First-principles data

We ran PBEsol+DMFT on TiCo2P2 (space group P-3m1) and found that its Sommerfeld coefficient is 12.835 mJ/(mol K²).
We ran PBEsol+DMFT on Ti2Mo2C3N (space group R-3m) and found that its Sommerfeld coefficient is 6.456 mJ/(mol K²).
When LiCa2RuO6 (space group I4/m) (+1.6% [110] uniaxial strain, lateral dimensions fixed) is calculated with PBEsol+DMFT, the Sommerfeld coefficient is 22.03 mJ/(mol K²).
When an atomically thin sheet of PdCuBr6 (space group C2/m) (layer count 1) is calculated with PBEsol+DMFT, the Sommerfeld coefficient is 22.248 mJ/(mol K²).
When ReFe2In (space group Fm-3m) is calculated with PBEsol+DMFT, the Sommerfeld coefficient is 80.72 mJ/(mol K²).
When Hf4Zr2FeAs2 (space group Amm2) (-3% uniaxial strain along [010], other dimensions held) is calculated with PBEsol+DMFT, the Sommerfeld coefficient is 23.778 mJ/(mol K²).
We ran PBEsol+DMFT on VWZn (space group P3m1) and found that its Sommerfeld coefficient is 6.816 mJ/(mol K²).
We ran PBEsol+DMFT on BaIrNiAs2 (space group I-4m2) and found that its Sommerfeld coefficient is 9.705 mJ/(mol K²).
When CuS2 (space group Pnnm) is calculated with PBEsol+DMFT, the Sommerfeld coefficient is 2.994 mJ/(mol K²).
When Ti3Co2Cu (space group P4/mmm) is calculated with PBEsol+DMFT, the Sommerfeld coefficient is 22.656 mJ/(mol K²).
When NbCrN (space group P4/nmm) (sheared by +3% between the [100] and [001] axes) is calculated with PBEsol+DMFT, the Sommerfeld coefficient is 3.258 mJ/(mol K²).
When CrRh4 (space group I4/m) (-1% biaxial strain in the (001) plane) is calculated with PBEsol+DMFT, the Sommerfeld coefficient is 33.995 mJ/(mol K²).